According to MACE-MPA-0 (machine-learned potential), ScTiIr$_{6}$B (space group No. 216) has a unit cell volume of 512.2 Å³ and a number of atoms in the cell of 36.
According to r2SCAN, TaNb$_{2}$N$_{3}$ (space group No. 8) has a volume of the unit cell of 130.0 Å³, a number of formula units Z of 2 and a volume per atom of 10.83 Å³.
According to HSE06, Au$_{3}$GeS$_{4}$ (space group No. 121) has a cell volume V (Z = 2) of 350.0 Å³.
According to PET-OMAD-S (machine-learned potential), AuGaSe$_{2}$ (space group No. 84) has a unit cell volume of 230.4 Å³ and a number of atoms in the cell of 8.